Simulation summary

## amorphous Ge33Sb26Te30S11
r²SCAN+rVV10 results
remark: a learned potential made the glass; this method failed its lab check; its conductivities tend to be low
Allen-Feldman thermal conductivity (600 K): 0.166 W/(m K)

## Ge2SiO6 in No. 15, O-site F, 8f (0.1, 0.17, 0.16), growth conditions giving the lowest defect formation energy
r²SCAN with HSE06 band edges results
formation energy with Fermi level at valence band top (charge +1): -2.14 eV
formation energy with Fermi level at valence band top (charge 0): 1.46 eV
formation energy with Fermi level at valence band top (charge -1): 5.58 eV

## Li3PO4 in I-42m
GAM results
elastic constant C33: 102.9 GPa
elastic constant C44: 62.26 GPa
Poisson's ratio (Hill average): 0.241
longitudinal speed of sound in a polycrystal: 7.330 km/s
transverse speed of sound in a polycrystal: 4.282 km/s
elastic Debye temperature: 655.6 K

## TiV2Ga4 in No. 139
r2SCAN meta-GGA results
density of states within about 0.2 eV of the Fermi level: 0.376 states/eV per atom

## Rh(001) bonded to BeO(10−10)
r²SCAN+rVV10 results
remark: this method failed a lab check: a work of adhesion's change between two substrates
work of separation: 1.05 J/m²
work of adhesion (at most twice the metal's surface energy): 1.05 J/m²
contact angle: 131 degrees

## MoNi2Al in P4/mmm
WC results
remark: doubtful
mean Fermi velocity: 3.400 10⁵ m/s

## BiMgVO5 in No. 14, holes in the valence band
HSE06 + SOC results
Seebeck coefficient at 300 K (doping 1e+18 per cm³): 757 μV/K
Seebeck coefficient at 300 K (doping 1e+19 per cm³): 559 μV/K
Seebeck coefficient at 300 K (doping 1e+20 per cm³): 361 μV/K
Seebeck coefficient at 300 K (doping 1e+21 per cm³): 169 μV/K

## RbNa7Co2O6 in C2/m, (110) surface, ending in half a plane of Rb over Na
r²SCAN+U results
empty surface states below conduction bottom: 0.30 eV
tensile surface stress averaged over directions: 0.2 N/m

## Na2PdH6 in No. 225
DFT (PBEsol) results
energy of formation: -0.2 eV/atom

## Rb2NbO2F3 in No. 62
r2SCAN meta-GGA results
field gradient Vzz (Nb): -4.43 ×10²¹ V/m²
field gradient's asymmetry (Nb): 0.67
quadrupole coupling size (Nb): 34.3 MHz
highest NQR line (Nb): 5.50 MHz

## GaSiF5 in No. 71
r2SCAN meta-GGA results
remark: elastically unstable
density: 2.95 g/cm³

## SrGd2O4 in No. 227, at T = 600 K
r2SCAN meta-GGA results
cubic forces at classical thermal displacements percent of harmonic: 23
four phonon percent of heat carrying phonons scattering: 7
tunnelling percent of conductivity: 8

## CsTlHgCl6 in No. 149
r²SCAN+rVV10 shifted to the HSE06 gap results
refractive index at long wavelengths: 1.78
electronic permittivity: 3.16
refractive index at 589 nm: 1.82
birefringence at long wavelengths: 0.008
birefringence at 589 nm: 0.012
Abbe number: 22

## Ba2ScPaO6 in No. 225
r2SCAN meta-GGA results
energy above hull: 5 meV/atom
cohesive energy: 6.80 eV/atom
density: 6.85 g/cm³
formation energy with spin-orbit coupling: -3.657 eV/atom

## ScIn8 in No. 139
r2SCAN meta-GGA results
energy of formation: -0.1 eV/atom

## Ba3Lu2O7 in No. 139
r²SCAN+D3(BJ)-ATM results
calculated band gap: 0.0 eV